Calculations on ZnEuKTe$_3$ (space group Cmcm) with r²SCAN+rVV10 yield a N(E$_F$) of 0.54 per eV per atom. With r²SCAN+rVV10 with HSE06 band edges, we obtain for Sm replacing Ag in InMg2AgTe4 (space group I-42m, tetragonal) (remark: further charges may be stable; 4f levels left out) a transition level ε(+2/+1) measured from the VBM of 1.45 eV, a transition level ε(+2/+1) measured down from the CBM of 0.61 eV, a transition level ε(+1/0) measured from the VBM of 1.88 eV and a transition level ε(+1/0) measured down from the CBM of 0.18 eV. With optB86b-vdW, we obtain for Heusler Mn2VGa (space group Fm-3m) a magnetization M of 0.49 μB/atom. As measured, it has a saturation moment per atom of 0.415 μB (L2_1). Calculations on La$_2$Si$_2$Te (space group R$\bar{3}$m) with HSE06 (remark: without LO-TO splitting) yield a highest phonon wavenumber at q = 0 (without LO–TO splitting) of 258 1/cm. With HSE06, we obtain for InMg$_2$N (space group P6$_3$/mmc) a phonon mean-free-path at a normalised accumulated thermal conductivity of 0.5 at 300 K (Peierls–Boltzmann equation, HSE06) of 11.7 nm and a four-phonon scattering fraction for heat-carrying phonons at 300 K (BTE, HSE06) of 11.7 %. Calculations on SnPb$_3$Se$_4$ (space group Pmm2) with WC (remark: doubtful: the gap is so narrow that the bands may be crossed or inverted) yield a calculated energy gap of 0.02 eV. Calculations on silicon in an interstitial position (Si$_{\mathrm{i}}$) in rutile SnO$_2$ (defect formation energy minimized over growth conditions) with r²SCAN with HSE06 band edges (remark: further charges may be stable) yield an energy of formation for net charge +4 with the electron chemical potential at the VBM of -5.95 eV, an energy of formation for net charge +3 with the electron chemical potential at the VBM of -3.35 eV, an energy of formation for net charge +1 with the electron chemical potential at the VBM of 2.22 eV and an energy of formation for net charge 0 with the electron chemical potential at the VBM of 5.03 eV. Calculations on AlRh$_5$Ca$_2$Si$_2$ (space group P4/mbm) with r2SCAN yield a bulk modulus K of 147 GPa. With r2SCAN, we obtain for Ga$_3$AuZr$_4$ (space group Pmm2) a rigidity modulus of 52.1 GPa, a Young's modulus (Y) of 137 GPa, a Poisson ratio (ν) of 0.32, a theoretical density of 8.14 g/cm^3, a hydrostatic bulk modulus of 123 GPa and a Ranganathan–Ostoja-Starzewski anisotropy index of 3.7. With r2SCAN, we obtain for PtNi$_5$N$_2$ (space group Cmmm) a calculated energy gap of 0.00 eV. With r2SCAN, we obtain for RuGdC$_2$ (space group Cmcm) a mean Bader charge on gadolinium atoms of 1.69 e, a mean Bader charge on ruthenium atoms of 0.05 e and a mean Bader charge on carbon atoms of -0.87 e. With r2SCAN, we obtain for AcO(NO3) (space group Pmmn) a hull distance of 0.0 meV atom⁻¹, an atomization energy per atom of 5.09 eV atom⁻¹, a theoretical density of 6.05 g/cm^3 and an energy of formation including the spin-orbit interaction of -1.803 eV atom⁻¹. With HSE06, we obtain for GdSeI (space group Pmmn) a calculated minimum direct energy gap of 3.26 eV and a calculated E$_g$^SOC of 3.00 eV. With LDA, we obtain for YKSiSe$_2$S$_2$ (space group P2$_1$) (remark: doubtful) a CBM effective mass of 1.47 mₑ. With r²SCAN+U, we obtain for MnO$_5$P (space group C2/c) a calculated energy gap of 0.60 eV. Calculations on a neutral vacancy on the rhodium sublattice (V$_{\mathrm{Rh}}$) in RhRu$_3$Y$_4$ (space group P4/mmm) (32-atom cell, μ$_i$ = μ$_i$(pure element)) with HSE06 (remark: doubtful: it includes the strain energy of another functional's geometry) yield an E$_f$ of 2.11 eV.